- Pd-Sn compound Pd5Sn2 (Pnma): DFT-r2SCAN total magnetic moment 0.00 μB per formula unit
- Hf3VS4Se4 (P-3m1): DFT-r2SCAN (remark: another spin order may be lower) total magnetic moment 1.05 μB per formula unit
- Gd-Sc-Zn compound GdScZn4 (P6/mmm): DFT-r2SCAN total magnetic moment 7.84 μB per formula unit
- NpPSe (P4/nmm): DFT (LDA) (remark: another spin order may be lower) total magnetic moment 3.38 μB per formula unit
- Ce2Be10C7 (I4/mmm): DFT-PBE total magnetic moment 0.00 μB per formula unit
- Ni5Ga2P (Pbam): DFT-PBE total magnetic moment 0.00 μB per formula unit
- LiBe2BO4 (Pnma): DFT-r2SCAN total magnetic moment 0.00 μB per formula unit
- Li4U3TiS8 (R-3m): DFT-r2SCAN total magnetic moment 10.00 μB per formula unit
- Mn3SnGe2 (P6/mmm): DFT-r2SCAN total magnetic moment 0.00 μB per formula unit
- H12CrAs4Cl2I (C2/m): PBE0 (remark: another spin order may be lower) total magnetic moment 3.0 μB per formula unit
- C14 TiMn2: RPBE total magnetic moment 0.88 μB per formula unit
- cobalt zirconium selenide (Co2ZrSe3) (C2/m): r²SCAN+rVV10 (remark: the magnetic order is undecided) total magnetic moment 2.74 μB per formula unit
- C15 TaCo2 (Fd-3m): DFT-PBE total magnetic moment 0.69 μB per formula unit
- Ba2NiTe3O12 (R-3m): r²SCAN+U (remark: the magnetic order is undecided) total magnetic moment 0.00 μB per formula unit
- Pt-Ni-Li-Au compound Pt4Ni6LiAu (I4/mmm): DFT-PBEsol (remark: another spin order may be lower) total magnetic moment 4.30 μB per formula unit
- Cr2Ru4BeSn (P4/mmm): DFT-HSE06 (remark: another spin order may be lower) total magnetic moment 2.88 μB per formula unit
- Zn4Se3S (P-43m): r²SCANh total magnetic moment 0.00 μB per formula unit
- lithium rhenium oxide (LiReO4) (P3_121): DFT-r2SCAN total magnetic moment 0.00 μB per formula unit
- Ag2CdGeSe4 (I-4): r²SCAN+rVV10 total magnetic moment 0.00 μB per formula unit
- Fe-Co-Ni compound FeCoNi2 (Fm-3m): DFT-PBE (remark: another spin order may be lower) total magnetic moment 5.69 μB per formula unit
- lithium vanadium molybdenum chloride (LiVMoCl6) (P312): r²SCAN+U+rVV10 total magnetic moment 6.00 μB per formula unit
- V-Cu compound VCu3 (Pm-3m): r²SCAN+SOC (remark: another spin order may be lower) total magnetic moment 3.31 μB per formula unit
- CoNiAl2 (P2/m): WC (remark: another spin order may be lower) total magnetic moment 0.64 μB per formula unit
- FeNi6 (R-3): r²SCAN+rVV10 total magnetic moment 7.28 μB per formula unit